Calculated properties

Compound  Symmetry  Method  Result
monoclinic InNdBaO4  No. 14  r2SCAN  magnitude of the In quadrupole coupling constant 114 MHz; highest In NQR frequency 17.8 MHz
NiPt4Cu4  I4/mmm  r2SCAN  magnitude of the Cu quadrupole coupling constant 4.00 MHz; highest Cu NQR frequency 2.02 MHz
orthorhombic AlCo9La2  No. 65  r2SCAN  magnitude of the Al quadrupole coupling constant 7.84 MHz; highest Al NQR frequency 2.32 MHz
orthorhombic Sn2NiBa  No. 65  r2SCAN  magnitude of the Ni quadrupole coupling constant 7.47 MHz; highest Ni NQR frequency 4.08 MHz
CaZr(SO4)3  R3c  r2SCAN  magnitude of the Zr quadrupole coupling constant 4.54 MHz; highest Zr NQR frequency 1.36 MHz; principal component of the electric field gradient at the sulfur site -3.97 ×10²¹ V/m²; EFG asymmetry parameter η at the S site 0.45; magnitude of the S quadrupole coupling constant 6.67 MHz; highest S NQR frequency 3.44 MHz
trigonal WZrBaO6  No. 163  r2SCAN  magnitude of the Zr quadrupole coupling constant 9.02 MHz; highest Zr NQR frequency 2.71 MHz; principal component of the electric field gradient at the tungsten site -6.28 ×10²¹ V/m²; EFG asymmetry parameter η at the W site 0.00; principal component of the electric field gradient at the oxygen site -1.88 ×10²¹ V/m²; EFG asymmetry parameter η at the O site 0.56
SrBi2Ta2O9  I4/mmm  r2SCAN  magnitude of the Bi quadrupole coupling constant 214 MHz; highest Bi NQR frequency 35.7 MHz; principal component of the electric field gradient at the tantalum site -2.83 ×10²¹ V/m²; EFG asymmetry parameter η at the Ta site 0.00; magnitude of the Ta quadrupole coupling constant 217 MHz; highest Ta NQR frequency 46.4 MHz
monoclinic MnCaP2O7  No. 14  r2SCAN+U  magnitude of the Mn quadrupole coupling constant 17.9 MHz; highest Mn NQR frequency 4.91 MHz
tetragonal RuMnTiGe  No. 119  r2SCAN  magnitude of the Mn quadrupole coupling constant 24.3 MHz; highest Mn NQR frequency 7.29 MHz; principal component of the electric field gradient at the ruthenium site 4.54 ×10²¹ V/m²; EFG asymmetry parameter η at the Ru site 0.00; magnitude of the Ru quadrupole coupling constant 50.5 MHz; highest Ru NQR frequency 15.1 MHz
Sr2Pd6Bi  C2/m  r2SCAN  magnitude of the Bi quadrupole coupling constant 182 MHz; highest Bi NQR frequency 29.0 MHz
orthorhombic MnCsN2  No. 64  r2SCAN  magnitude of the Mn quadrupole coupling constant 20.4 MHz; highest Mn NQR frequency 5.97 MHz
tetragonal CuLaGe  No. 109  r2SCAN  magnitude of the Cu quadrupole coupling constant 49.3 MHz; highest Cu NQR frequency 24.7 MHz; principal component of the electric field gradient at the germanium site -1.49 ×10²¹ V/m²; EFG asymmetry parameter η at the Ge site 0.59; magnitude of the Ge quadrupole coupling constant 7.06 MHz; highest Ge NQR frequency 1.14 MHz
rhombohedral AlIn2Pd4La  No. 166  r2SCAN  magnitude of the In quadrupole coupling constant 124 MHz; highest In NQR frequency 20.6 MHz; principal component of the electric field gradient at the aluminum site -0.08 ×10²¹ V/m²; EFG asymmetry parameter η at the Al site 0.00; magnitude of the Al quadrupole coupling constant 0.282 MHz; highest Al NQR frequency 0.084 MHz
trigonal Ga2Zn2ScLa  No. 164  r2SCAN  magnitude of the Sc quadrupole coupling constant 5.09 MHz; highest Sc NQR frequency 1.09 MHz; principal component of the electric field gradient at the zinc site 5.09 ×10²¹ V/m²; EFG asymmetry parameter η at the Zn site 0.00; magnitude of the Zn quadrupole coupling constant 15.0 MHz; highest Zn NQR frequency 4.51 MHz
monoclinic GaHgLiCl4  No. 12  r2SCAN+rVV10  magnitude of the Ga quadrupole coupling constant 3.49 MHz; highest Ga NQR frequency 1.96 MHz
monoclinic Bi2In6Mg  No. 15  r2SCAN+rVV10  magnitude of the Bi quadrupole coupling constant 280 MHz; highest Bi NQR frequency 46.2 MHz